Computed values

AuMgLaP$_2$ [P3m1] by r²SCAN => S$_{vib}$(50 K) 26.0 J/(mol K), S$_{vib}$(100 K) 65.0 J/(mol K), S$_{vib}$(200 K) 129.0 J/(mol K), S$_{vib}$(298 K) 173.0 J/(mol K), S$_{vib}$(600 K) 257.0 J/(mol K), S$_{vib}$(1000 K) 320.0 J/(mol K)
CuNi$_3$Sc$_2$Si$_4$ [P$\bar{4}$m2] by r²SCAN => E above hull 0.0 meV/atom, atomisation energy per atom 5.20 eV atom⁻¹, DOS at the Fermi level 0.40 per eV per atom, Sommerfeld parameter γ from the bare DOS at E$_F$ 9.4 mJ/(mol K²), calculated density 5.32 g/cc
Ni$_3$Te$_2$ [Ibam] by r²SCAN => E above hull 67 meV/atom, atomisation energy per atom 3.79 eV atom⁻¹, DOS at the Fermi level 0.67 per eV per atom, Sommerfeld parameter γ from the bare DOS at E$_F$ 7.90 mJ/(mol K²), calculated density 8.69 g/cc, formation enthalpy with spin-orbit coupling -0.085 eV atom⁻¹
Sr3Zn3Si2 [Cmcm] by r²SCAN => E above hull 56 meV/atom, atomisation energy per atom 2.78 eV atom⁻¹, DOS at the Fermi level 0.44 per eV per atom, Sommerfeld parameter γ from the bare DOS at E$_F$ 8.32 mJ/(mol K²), calculated density 4.16 g/cc